Computed values

orthorhombic AuSn₄(001) grown on hexagonal InGaO₃(0001) by r2SCAN+rVV10 (remark: this method failed a lab check: work of separation) -> work of separation 1.51 J/m²
AsAuO₄Pb in P-1 by GGA-PBEsol -> calculated band gap 1.93 eV
Co₇Fe in Fm-3m by r²SCAN -> shear modulus 93 GPa, Young's modulus 243 GPa
As₂Tl in P6/mmm by r²SCAN -> volume 23.1 Å³/atom
IrSb3 in Im-3 by r²SCAN -> shear modulus 68.8 GPa, Young's modulus 170 GPa, Poisson ratio 0.24, density 9.13 g/cm³, hydrostatic bulk modulus 108 GPa, universal anisotropy index 0.12 [experiment: density = 9.35 g/cm³ (skutterudite, 298 K, X-ray density), bulk modulus = 105 GPa (skutterudite, powder, 298 K, Birch fit below 10 GPa, B0' fixed at 6, high-pressure XRD)]
Co(C2H8N2)(C2O4) in P-1 by r2SCAN+rVV10 and HSE06 -> static dielectric constant 3.8
Cl₆Cs₂Ta in Fm-3m by r2SCAN+rVV10 -> elastic constant (C11) 17.7 GPa, elastic constant (C12) 15.2 GPa, elastic constant (C44) 10.8 GPa
F₈NaRb₂U in I-4m2 by HSE06 -> calculated least direct gap 3.40 eV
ZnSeF in C2, at 300 K by r²SCAN -> lattice thermal conductivity (a) 3.2 W/(m K), lattice thermal conductivity (b) 1.7 W/(m K), lattice thermal conductivity (c) 2.5 W/(m K)
4H-CSi in P6₃mc, defect pair of substitutional vanadium on the silicon site and a silicon vacancy defect by HSE06 (remark: V_Si–v_Si(-4) may not be converged; V_Si–v_Si can rearrange into a lower defect) -> net spin moment (charge -4) 1 μB
Mg3RuGa2 in Immm by r²SCAN -> elastic constant (C44) 19.6 GPa, elastic constant (C55) 62.6 GPa, elastic constant (C66) 57.6 GPa
junction between AlP₀.₇₅As₀.₂₅ and Ga₀.₃₁₂₅Al₀.₆₈₇₅P on Al₀.₈₇₅Ga₀.₁₂₅P(001) by HSE06 with spin–orbit coupling -> electron barrier from the first layer into the second 0.171 eV, hole barrier from the first layer into the second 0.034 eV, calculated first layer's gap 2.023 eV, calculated second layer's gap 2.227 eV